Compound  Space group  Case  Theory  Remark  Result
(1 1 0) Ag2ClBr surface  No. 122  film thickness 10.6 Å  TASK  -  surface ionization energy 6.53 eV
Ga3AlP2As2  R3m  -  BLYP  -  theoretical E_g^dir 1.073 eV
MgRuO4  Pnc2  -  MACE-MPA-0 (machine-learned potential)  -  lowest zone-center optical phonon frequency (negative if imaginary) 114.5 cm⁻¹
Ag4NiLa5  No. 123  -  r2SCAN  -  per-atom electron population of the occupied La(5d) states 2.3; DOS-weighted average of E − E_F over occupied La 5d states -1.76 eV; per-atom electron population of the occupied La(4f) states 0.2; DOS-weighted average of E − E_F over occupied La 4f states -1.44 eV; per-atom electron population of the occupied Ni(3d) states 8.8; DOS-weighted average of E − E_F over occupied Ni 3d states -1.67 eV
rhombohedral AlLaO3  -  -  r2SCAN  -  m_h* (ab plane) 1.9 m0; hole mass parallel to the c-axis 1.6 m0
YZnF5  C2/c  electrons  r2SCAN + spin-orbit coupling  -  Seebeck coefficient (1e+18 cm⁻³ doping, 600 K) -514 μV/K; Seebeck coefficient (1e+19 cm⁻³ doping, 600 K) -318 μV/K; Seebeck coefficient (1e+20 cm⁻³ doping, 600 K) -139 μV/K
YRh2 on 6H-SiC(0001)  -  -  r2SCAN  -  interface energy 0.67 J/m²
Mg2Zn3S3Te2  R3m  -  OFR2  -  theoretical E_g^dir 0.498 eV
SnRuZr  No. 189  Mössbauer hyperfine parameters of 119Sn  r2SCAN  -  Sn isomer shift δ (vs. CaSnO3 or SnO2) 1.54 mm/s; quadrupolar splitting for Sn -1.36 mm/s; EFG V_zz (Sn) 16.3 ×10²¹ V/m²; EFG asymmetry parameter η at the Sn site 0.13
Ni4LaAs3  No. 123  -  r2SCAN  -  cell volume per atom 15.9 Å^3/atom
W4S3Se5  No. 156  biaxial ε_∥ = +2.4%, (0001) plane  GFN1-xTB (tight binding)  -  cell volume per atom 18.8 Å^3/atom
zinc tungstate (010) (P2/c) deposited on disilicon dinitride oxide (010) (Cmc21)  -  -  r2SCAN+rVV10 with HSE06 band edges  -  VBM of ZnWO4 relative to Si2N2O -1.96 eV; CBM of ZnWO4 relative to Si2N2O -4.26 eV
CuNa2Rb3Sb2  No. 166  -  r2SCAN+rVV10  -  net magnetic moment μ 0.00 Bohr magnetons per atom
Sc6CrS8  I4/mmm  -  r2SCAN  -  cell volume per atom 18.6 Å^3/atom
PdRuLiSi  No. 216  -  r2SCAN  -  Re ε_r at 633 nm wavelength -3.0; ε″(633 nm) 15
α-quartz SiO2  -  Si-site C  HSE06  some electrons of C_Si(-2) may be the host's own; the host may rearrange around C_Si(-2)  metastable (-1/-2) charge transition level above the VBM 7.36 eV; metastable (-1/-2) charge transition level below the CBM 0.42 eV